Computed values

| compound | space group | method | remark | result |
|---|---|---|---|---|
| Cd3Te2S | P3m1, no. 156 | r2SCAN+rVV10 | - | cell volume 187.4 Å³; number of atoms in the cell 6 |
| CaNi2GeSi | P4/nmm, no. 129 | DFT-HSE06 | - | cell volume (10 atoms) 155.4 Å³ |
| NbMoS4 | R3m, no. 160 | DFT (LDA) | - | cell volume (hexagonal axes) 311.0 Å³; number of atoms in the cell 18; volume per atom 17.28 Å³ |
| BaFe4S7 | P1, no. 1 | DFT-r2SCAN | - | cell volume (12 atoms) 265.9 Å³; volume per atom 22.16 Å³ |
| BeZnSeTe | Pmm2, no. 25 | DFT-PBEsol | - | cell volume 88.77 Å³; number of atoms in the cell 4; volume per atom 22.19 Å³ |
| GaNbF6 | R-3 | r2SCAN+D4 | - | cell volume (hexagonal axes) 351.4 Å³; number of atoms in the cell 24; volume per atom 14.64 Å³ |
| silicon(IV) oxide | P6_322, no. 182 | DFT-HSE06 | - | cell volume (Z = 4) 192.0 Å³ |
| CdSSe4 | Pmn2_1, no. 31 | DFT-PBEsol | - | cell volume 391.6 Å³; number of atoms in the cell 12 |
| CsScMo2O8 | P-3m1 | r2SCAN+U | - | cell volume 238.6 Å³; number of formula units Z 1 |
| Ta2CrMn2Fe | C2/m, no. 12 | DFT-r2SCAN | doubtful | cell volume (Z = 2) 164.0 Å³ |
| Nb2TaMo | Fm-3m, no. 225 | SevenNet-0 (machine-learned potential) | - | cell volume (Z = 4) 281.4 Å³; volume per atom 17.59 Å³ |
| LiMgInO3 | Imm2 | r2SCAN+rVV10 | - | cell volume (Z = 2) 121.7 Å³ |
| Ba3ZrTi2O9 | Cmm2, no. 35 | PET-OMat-S (machine-learned potential) | - | cell volume 422.1 Å³; number of atoms in the cell 30 |
| Co3Al | Fm-3m, no. 225 | DFT-r2SCAN | - | cell volume 181.0 Å³; number of formula units Z 4 |
| Pt2CuZn | P4/mmm, no. 123 | DFT-r2SCAN | - | cell volume 55.20 Å³; number of atoms in the cell 4 |
| Fe5RuPd4 | Cmmm | MACE-MPA-0 (machine-learned potential) | - | cell volume 276.5 Å³; number of atoms in the cell 20 |
| MgMnNi2C | P4/mmm, no. 123 | DFT-r2SCAN | - | cell volume 57.10 Å³; number of formula units Z 1 |
| ScNbN2O | Cmmm | DFT-r2SCAN | - | cell volume 326.9 Å³; number of atoms in the cell 20 |
| Hg2SnSiP4 | I-4, no. 82 | DFT-PBEsol | - | cell volume (16 atoms) 366.8 Å³ |
| Eu2GeN2O2 | P-3m1 | DFT-PBEsol | - | cell volume 112.1 Å³; number of atoms in the cell 7; volume per atom 16.02 Å³ |
| Ni6ZnIn | P-6m2 | DFT-r2SCAN | - | cell volume (8 atoms) 95.50 Å³; volume per atom 11.94 Å³ |
| Fe2ReAl | Fm-3m, no. 225 | DFT-r2SCAN | - | cell volume (16 atoms) 204.3 Å³ |
| Ca3YTe4 | Cmmm, no. 65 | DFT-HSE06 | - | cell volume (16 atoms) 498.7 Å³; volume per atom 31.17 Å³ |
| W2MoGe2Si4 | C2/m, no. 12 | PET-OMat-S (machine-learned potential) | - | cell volume (Z = 2) 255.6 Å³ |